* Ga3TiO6 (C2/m): r2SCAN+U+rVV10 volume of the conventional unit cell 497.2 Å³, number of atoms in the cell 40
* fluorite-type scandium(II) hydride: r²SCAN volume of the conventional unit cell 107.9 Å³, number of atoms in the cell 12
* HfZr2N3 (C2/c): PBEsol volume of the conventional unit cell (Z = 4) 279.6 Å³
* CaFeGeSb₂(PO₄)₆ (R3): r2SCAN+U volume of the conventional unit cell (hexagonal axes, Z = 3) 1317 Å³